TM gives NbAu5 [#65] a cell volume of 206.8 Å³, a number of formula units Z of 2 and a volume per atom of 17.23 Å³.